CaMnOS [Cmc21] | r2SCAN meta-GGA | linear pressure coefficient of E_g -40.8 meV/GPa | calculated ∂E_g/∂(ln V) 2.98 eV | calculated direct-gap volume deformation potential a_V 2.64 eV | d(log moment)/d(log volume) 0.18 | bulk modulus under hydrostatic loading 73.1 GPa